{"compound": "tetragonal IrRh2Zn", "space_group": "I4/mmm, No. 139", "method": "PBEsol+DMFT", "largest long-lived d-shell local moment in the paramagnetic state [Bohr magnetons]": 0.073, "maximum instantaneous local moment of a d shell [Bohr magnetons]": 1.233, "mass enhancement m*/m": 1.102}
{"compound": "Fe2GaC", "space_group": "P63/mmc", "method": "PBEsol+DMFT", "remark": "not the ground state", "largest long-lived d-shell local moment in the paramagnetic state [Bohr magnetons]": 0.724, "maximum instantaneous local moment of a d shell [Bohr magnetons]": 1.849, "mass enhancement m*/m": 2.089}
{"compound": "Ni3Sn", "space_group": "Pmmn", "method": "PBEsol+DMFT", "largest long-lived d-shell local moment in the paramagnetic state [Bohr magnetons]": 0.118, "maximum instantaneous local moment of a d shell [Bohr magnetons]": 0.985, "mass enhancement m*/m": 1.538}
{"compound": "tetragonal TiLiAu", "space_group": "I4mm, No. 107", "system": "at the lattice parameters of TiPdAu", "method": "PBEsol+DMFT", "largest long-lived d-shell local moment in the paramagnetic state [Bohr magnetons]": 0.651, "maximum instantaneous local moment of a d shell [Bohr magnetons]": 1.809, "mass enhancement m*/m": 1.687}
{"compound": "CaFeIrGe2", "space_group": "I-4m2", "system": "-0.75% biaxial strain in the (100) plane", "method": "PBEsol+DMFT", "largest long-lived d-shell local moment in the paramagnetic state [Bohr magnetons]": 1.321, "maximum instantaneous local moment of a d shell [Bohr magnetons]": 2.086, "mass enhancement m*/m": 2.299}
{"compound": "tetragonal RhNi4Cu4", "space_group": "I4/mmm, No. 139", "method": "PBEsol+DMFT", "largest long-lived d-shell local moment in the paramagnetic state [Bohr magnetons]": 0.286, "maximum instantaneous local moment of a d shell [Bohr magnetons]": 1.172, "mass enhancement m*/m": 1.871}
{"compound": "MnV4Co2Pd", "space_group": "I4/mmm", "method": "PBEsol+DMFT", "largest long-lived d-shell local moment in the paramagnetic state [Bohr magnetons]": 0.818, "maximum instantaneous local moment of a d shell [Bohr magnetons]": 1.988, "mass enhancement m*/m": 2.001}
{"compound": "L12 Fe3Pt", "space_group": "Pm-3m", "system": "Nb substituting for Pt, 1 in 8", "method": "PBEsol+DMFT", "largest long-lived d-shell local moment in the paramagnetic state [Bohr magnetons]": 1.809, "maximum instantaneous local moment of a d shell [Bohr magnetons]": 2.414}
{"compound": "trigonal RuPt6Ag3", "space_group": "P3m1, No. 156", "method": "PBEsol+DMFT", "largest long-lived d-shell local moment in the paramagnetic state [Bohr magnetons]": 0.298, "maximum instantaneous local moment of a d shell [Bohr magnetons]": 1.643, "mass enhancement m*/m": 1.062}
{"compound": "monoclinic CrGa", "space_group": "P2_1, No. 4", "method": "PBEsol+DMFT", "largest long-lived d-shell local moment in the paramagnetic state [Bohr magnetons]": 3.223, "maximum instantaneous local moment of a d shell [Bohr magnetons]": 3.560}
{"compound": "tetragonal Nb4O5", "space_group": "P4_2/nmc, No. 137", "method": "PBEsol+DMFT", "largest long-lived d-shell local moment in the paramagnetic state [Bohr magnetons]": 0.107, "maximum instantaneous local moment of a d shell [Bohr magnetons]": 1.575, "mass enhancement m*/m": 1.135}
{"compound": "cubic MnAu", "space_group": "Pm-3m, No. 221", "method": "PBEsol+DMFT", "largest long-lived d-shell local moment in the paramagnetic state [Bohr magnetons]": 3.807, "maximum instantaneous local moment of a d shell [Bohr magnetons]": 3.899}
{"compound": "orthorhombic Mn5Ni", "space_group": "Pmmm, No. 47", "method": "PBEsol+DMFT", "largest long-lived d-shell local moment in the paramagnetic state [Bohr magnetons]": 0.560, "maximum instantaneous local moment of a d shell [Bohr magnetons]": 2.122, "mass enhancement m*/m": 1.607}
{"compound": "orthorhombic ordered Nb0.25Ta0.75", "space_group": "Immm, No. 71", "system": "at p = 8 GPa", "method": "PBEsol+DMFT", "largest long-lived d-shell local moment in the paramagnetic state [Bohr magnetons]": 0.109, "maximum instantaneous local moment of a d shell [Bohr magnetons]": 1.721, "mass enhancement m*/m": 1.027}
{"compound": "orthorhombic LaTi2Co2", "space_group": "Fmmm, No. 69", "method": "PBEsol+DMFT", "largest long-lived d-shell local moment in the paramagnetic state [Bohr magnetons]": 0.143, "maximum instantaneous local moment of a d shell [Bohr magnetons]": 1.639, "mass enhancement m*/m": 1.176}
{"compound": "α-chromium", "system": "substitutional Co impurity, x_Co = 6.25%", "method": "PBEsol+DMFT", "largest long-lived d-shell local moment in the paramagnetic state [Bohr magnetons]": 0.672, "maximum instantaneous local moment of a d shell [Bohr magnetons]": 1.961}
{"compound": "orthorhombic Hf2TiCrN4", "space_group": "Cmmm, No. 65", "method": "PBEsol+DMFT", "largest long-lived d-shell local moment in the paramagnetic state [Bohr magnetons]": 2.421, "maximum instantaneous local moment of a d shell [Bohr magnetons]": 2.736}
{"compound": "orthorhombic Cu2CrSiSe4", "space_group": "Pmn2_1, No. 31", "system": "+1.2% biaxial strain parallel to (100)", "method": "PBEsol+DMFT", "largest long-lived d-shell local moment in the paramagnetic state [Bohr magnetons]": 4.469, "maximum instantaneous local moment of a d shell [Bohr magnetons]": 4.534}
{"compound": "RuIr3", "space_group": "Pm-3m", "system": "Co substituting for Ir, 1 in 24", "method": "PBEsol+DMFT", "largest long-lived d-shell local moment in the paramagnetic state [Bohr magnetons]": 0.567, "maximum instantaneous local moment of a d shell [Bohr magnetons]": 1.602}
{"compound": "tetragonal Ca2CoNi3P4", "space_group": "P-4m2, No. 115", "system": "neutral Ca-on-Co antisite defect, periodic cell with 40 atoms", "method": "PBEsol+DMFT", "largest long-lived d-shell local moment in the paramagnetic state [Bohr magnetons]": 0.416, "maximum instantaneous local moment of a d shell [Bohr magnetons]": 1.446}
{"compound": "Sc3MoSn2N2", "space_group": "P3m1", "method": "PBEsol+DMFT", "largest long-lived d-shell local moment in the paramagnetic state [Bohr magnetons]": 0.120, "maximum instantaneous local moment of a d shell [Bohr magnetons]": 1.740, "mass enhancement m*/m": 1.055}
{"compound": "tetragonal Co8Ga", "space_group": "I4/mmm, No. 139", "system": "(001) facet, 5.2 Å thick", "method": "PBEsol+DMFT", "largest long-lived d-shell local moment in the paramagnetic state [Bohr magnetons]": 1.382, "maximum instantaneous local moment of a d shell [Bohr magnetons]": 1.791, "mass enhancement m*/m": 3.723}
{"compound": "ilmenite-type zinc metasilicate", "space_group": "R-3, No. 148", "system": "Ni on the Si site, 1 in every 14 substituted", "method": "PBEsol+DMFT", "largest long-lived d-shell local moment in the paramagnetic state [Bohr magnetons]": 0.054, "maximum instantaneous local moment of a d shell [Bohr magnetons]": 1.174}
{"compound": "tetragonal Ni2As", "space_group": "P4/nmm, No. 129", "system": "at the lattice parameters of Cu2As", "method": "PBEsol+DMFT", "largest long-lived d-shell local moment in the paramagnetic state [Bohr magnetons]": 0.144, "maximum instantaneous local moment of a d shell [Bohr magnetons]": 1.027, "mass enhancement m*/m": 1.564}